Q: What does r2SCAN give for PrGaC (space group C2/m) (remark: 4f moments left out)?
A: The magnetic moment is 0.00 μB/formula unit.

Q: What does HSE06 give for trigonal CsScMnBr6 (space group P312) (remark: another spin order may be lower)?
A: The total magnetic moment is 5.00 μB/formula unit.

Q: What does r2SCAN give for cubic Fe15Si (space group Pm-3m)?
A: The magnetic moment is 38.70 μB per formula unit.

Q: What does PBE give for tetragonal YTi2VGe (space group P4/nmm)?
A: The magnetic moment is 0.39 μB per formula unit.

Task: estimate the r2SCAN result for trigonal LiYTe2 (space group P3m1).
Answer: magnetic moment per formula unit 0.00 μB

Q: What does r²SCAN+rVV10 give for Heusler Cu2HfAl (space group Fm-3m)?
A: The net magnetic moment is 0.00 μB per formula unit.

Task: estimate the r2SCAN result for SmPd2Au3 (space group P6/mmm) (remark: 4f moments left out).
Answer: total magnetic moment per formula unit 0.00 μB

Task: estimate the r2SCAN result for Mg4SiAs (space group Cmmm).
Answer: total spin moment 0.00 μB per formula unit

Q: What does r²SCAN+rVV10 give for orthorhombic TaMnAs2F (space group Ima2)?
A: The magnetic moment is 0.00 μB/formula unit.

Task: estimate the r²SCAN+rVV10 result for tetragonal RaPb2F6 (space group I4/mmm).
Answer: magnetic moment 0.00 μB/formula unit

Q: What does r2SCAN give for rhombohedral FeScF6 (space group R-3) (remark: other calculations of this phase find no net moment)?
A: The magnetic moment per formula unit is 5.00 μB.

Q: What does r²SCANh give for alpha-LiAlH4?
A: The magnetic moment is 0.00 μB/formula unit.

Task: estimate the HSE06 result for Cu2CdSiS4 (space group I-42m).
Answer: magnetic moment 0.00 μB per formula unit

Q: What does r²SCAN+rVV10 give for trigonal Sc2CI2 (space group P-3m1)?
A: The magnetic moment is 0.00 μB per formula unit.

Q: What does r2SCAN give for tetragonal La2Mg3 (space group P4/mmm)?
A: The magnetic moment is 0.01 μB/formula unit.

Q: What does r2SCAN give for cubic CaSiO3 perovskite (space group Pm-3m)?
A: The total magnetic moment is 0.00 μB per formula unit.